Computed values

1. Al5BaSnSr4 in #187: r²SCAN elastic stiffness C11 66.0 GPa, elastic stiffness C12 21.8 GPa, elastic stiffness C13 23.5 GPa, elastic stiffness C33 61.7 GPa, elastic stiffness C44 20.0 GPa
2. CaGe2Ni5 in #71: r²SCAN elastic stiffness C11 175 GPa, elastic stiffness C12 91.8 GPa, elastic stiffness C13 103 GPa, elastic stiffness C22 266 GPa, elastic stiffness C23 86.2 GPa, elastic stiffness C33 211 GPa
3. O3SrTc in #62: r²SCAN elastic stiffness C44 80.1 GPa, elastic stiffness C55 83.3 GPa, elastic stiffness C66 69.7 GPa
4. NaCSO3Cl3·H2O in #14: r²SCAN+rVV10 elastic stiffness C46 -3.0 GPa